With DFT-r2SCAN, we obtain for Au3InO6 [C2/m] a ΔE_f of -0.59 eV atom⁻¹.

Calculations on CsInTe₂ [C2/c] with DFT-PBE yield a ΔE_f of -0.75 eV atom⁻¹.

With DFT-HSE06, we obtain for BeSiAs2 [Pna21] a ΔE_f of -0.28 eV atom⁻¹.

With r2SCAN+rVV10, we obtain for Na₂PuSnTe₄ [P2/m] a ΔE_f of -0.96 eV atom⁻¹.

With DFT-PBEsol, we obtain for La₂NiPtGe₄ [C2/m] (2/2 SL) a ΔE_f of -0.90 eV atom⁻¹.

Calculations on HfLi2Au2Hg [Cm] with DFT-HSE06 yield a ΔE_f of -0.32 eV atom⁻¹.

With DFT (LDA), we obtain for SnSTe [Cm] (remark: doubtful: it includes the strain energy of another functional's geometry) a ΔE_f of -0.17 eV atom⁻¹.

Calculations on BaScBi [I4/mmm] with r2SCAN+rVV10 yield a ΔE_f of -0.83 eV atom⁻¹.

Calculations on Sr2SiSe4 [Ama2] with r2SCAN+rVV10 yield a ΔE_f of -1.61 eV atom⁻¹.

Calculations on MnSc2O4 [Fd-3m] with r2SCAN+U yield a ΔE_f of -3.38 eV atom⁻¹.

Calculations on ordered In₀.₇₅Al₀.₂₅As [P-43m] with DFT-HSE06 yield a ΔE_f of -0.41 eV atom⁻¹.

With PET-OMAD-S (machine-learned potential), we obtain for Rb₂MgGeTe₄ [I-42m] a ΔE_f of -0.68 eV atom⁻¹.

With DFT-r2SCAN, we obtain for Fe₃Al₂Si₃ [P-1] a ΔE_f of -0.29 eV atom⁻¹.

With DFT-r2SCAN, we obtain for Ca₂Ag₂In [Immm] a ΔE_f of -0.42 eV atom⁻¹.

Calculations on Hf₃Zr₂Sn [Cmmm] with DFT-r2SCAN yield a ΔE_f of -0.19 eV atom⁻¹.

With DFT-r2SCAN, we obtain for Mn₄CoNi₃Ge₄ [Pm] a ΔE_f of -0.28 eV atom⁻¹.

Calculations on Zn₂VN₃ [Cmc2₁] with DFT-r2SCAN yield a ΔE_f of -0.59 eV atom⁻¹.

Calculations on Hf₃Mn₂Cu [P4/mmm] with DFT-r2SCAN yield a ΔE_f of -0.06 eV atom⁻¹.

Calculations on In₃Ga₅P₂As₆ [R3m] with DFT-PBEsol yield a ΔE_f of -0.24 eV atom⁻¹.

Calculations on Th₂Al [I4/mcm] with DFT-r2SCAN yield a ΔE_f of -0.26 eV atom⁻¹.

With DFT-PBEsol, we obtain for TaMo₃Au₂ [Amm2] a ΔE_f of 0.07 eV atom⁻¹.

With r2SCAN+rVV10, we obtain for Bi2CdF12 [P-1] a ΔE_f of -2.12 eV atom⁻¹.

Calculations on VSb₂F₈ [C2/c] with r2SCAN+U yield a ΔE_f of -2.57 eV atom⁻¹.

Calculations on CaCoSn [P4/nmm] with DFT-r2SCAN yield a ΔE_f of -0.32 eV atom⁻¹.